## Fe0.25La0.75Pd3 in Pm-3m, cubic, random substitutional alloy
DFT (r2SCAN) results
E_form: -0.62 eV/atom

## magnesium cadmium mercury telluride MgCd3Hg2Te6 in P3m1, trigonal
DFT (r2SCAN) results
E_form: -0.52 eV/atom

## B2LaNRh2 in I4/mmm, tetragonal
DFT (r2SCAN) results
E_form: -1.06 eV/atom

## C2N2Se3 in Pnma
MS-PBEl results
remark: doubtful: it includes the strain energy of another functional's geometry
E_form: 0.51 eV/atom